Crystal & Symmetry & Theory & Remark & Result \\
\hline
ordered Cd0.8Zn0.2Se0.8S0.2 & Cm, monoclinic & PW91 & - & cell volume 560.0 Å³; number of atoms in the cell 20 \\
hafnium ditelluride (HfTe2) & Pa-3, cubic & optB88-vdW & - & cell volume (Z = 4) 360.9 Å³; volume per atom 30.08 Å³ \\
Au3 In3 Ti2 & Amm2, orthorhombic & SevenNet-l3i5 (machine-learned potential) & - & cell volume (16 atoms) 308.2 Å³ \\
Al2 O4 Rb1 Tl1 & Pbca, orthorhombic & DFT (r2SCAN) & - & cell volume 969.6 Å³; number of formula units Z 8 \\
As1 Mo6 Si1 & Pm-3, cubic & PET-MAD-S 1.6 (machine-learned potential) & - & cell volume 118.7 Å³; number of atoms in the cell 8 \\
Ga2 N1 Ti2 & C2/m, monoclinic & DFT (r2SCAN) & - & cell volume 2018 Å³; number of atoms in the cell 150; volume per atom 13.45 Å³ \\
gamma-dicalcium silicate & Pnma, orthorhombic & MACE-MPA-0 (machine-learned potential) & - & cell volume (28 atoms) 396.5 Å³ \\
Au1 Pd1 Zn6 & C2/m, monoclinic & DFT (r2SCAN) & - & cell volume 234.2 Å³; number of atoms in the cell 16 \\
Cs2 Rb2 Se1 & R-3m, rhombohedral & DFT (r2SCAN) & - & cell volume (hexagonal axes, Z = 3) 1004 Å³; volume per atom 66.92 Å³ \\
Al4 Mo1 Nb1 & P2, monoclinic & CHGNet 0.3.0 (machine-learned potential) & - & cell volume 285.5 Å³; number of atoms in the cell 18 \\
La3 Si4 Zn4 & Immm, orthorhombic & DFT (r2SCAN) & - & cell volume 451.4 Å³; number of formula units Z 2 \\
rock-salt CsCl & Fm-3m & DFT (r2SCAN) & - & cell volume (Z = 4) 343.7 Å³; volume per atom 42.96 Å³ \\
Ag2FeVS4 & Amm2 & hybrid DFT (HSE06) & not the ground state & cell volume 698.5 Å³; number of formula units Z 4 \\
In2 Ni1 Pd1 & P4/mmm, tetragonal & rev-vdW-DF2 & - & cell volume (Z = 1) 66.32 Å³ \\
Al2 Fe8 Si1 & R-3m, rhombohedral & DFT (r2SCAN) & - & cell volume (hexagonal axes) 388.7 Å³; number of atoms in the cell 33; volume per atom 11.78 Å³ \\
C6 Si5 Zr1 & R3, rhombohedral & PET-OMAD-S (machine-learned potential) & - & cell volume (hexagonal axes, Z = 3) 402.9 Å³ \\
NbCrMo2C2N2 & P-3m1 & MACE-MPA-0 (machine-learned potential) & - & cell volume (16 atoms) 160.7 Å³ \\
chalcopyrite MgSnAs2 & I-42d, tetragonal & r2SCAN+rVV10 & - & cell volume 437.1 Å³; number of atoms in the cell 16; volume per atom 27.32 Å³ \\
Ca1 Rh1 Sn1 & P4/nmm, tetragonal & r2SCAN+D3(BJ)-ATM & - & cell volume 137.2 Å³; number of atoms in the cell 6 \\
P1 Pd8 & I4/mmm, tetragonal & DFT (r2SCAN) & - & cell volume (Z = 2) 263.3 Å³ \\
C2 Ru1 Ta1 & P-6, hexagonal & revPBE & - & cell volume 138.1 Å³; number of atoms in the cell 12; volume per atom 11.51 Å³ \\
Ca1 Pt1 Si1 & P213, cubic & DFT (r2SCAN) & - & cell volume (12 atoms) 254.9 Å³ \\
Al14Sb17 & R3m & r2SCAN+rVV10 & - & cell volume (hexagonal axes, 186 atoms) 5561 Å³ \\
La1 Mg1 Ni2 P2 & P-3m1, trigonal & DFT (PBEsol) & - & cell volume (6 atoms) 93.48 Å³ \\
Au1 V4 & I4/m, tetragonal & r2SCAN+SOC & - & cell volume 139.0 Å³; number of formula units Z 2; volume per atom 13.90 Å³ \\
S2 Sc4 Te1 & Cmcm, orthorhombic & r2SCAN+rVV10 & - & cell volume 565.0 Å³; number of atoms in the cell 28 \\
Ge2 Si2 V1 W1 & C2/m, monoclinic & DFT (PBEsol) & - & cell volume (12 atoms) 164.8 Å³ \\
L12 zirconium trialuminide & - & DFT (PBE) & - & cell volume 69.08 Å³; number of formula units Z 1 \\
zincblende aluminum arsenide & F-43m, cubic & DFT (PBE) & - & cell volume 188.4 Å³; number of formula units Z 4 \\
ordered Zr0.5Ti0.5Se2 & P2/m, monoclinic & PBE+D3(BJ) & - & cell volume 134.1 Å³; number of atoms in the cell 6 \\
ordered Si0.75Ge0.25O2 & P1, triclinic & hybrid DFT (HSE06) & - & cell volume 198.0 Å³; number of atoms in the cell 12 \\
Hg1 S5 Sn4 & R-3m, rhombohedral & hybrid DFT (HSE06) & - & cell volume (hexagonal axes) 712.9 Å³; number of atoms in the cell 30; volume per atom 23.76 Å³ \\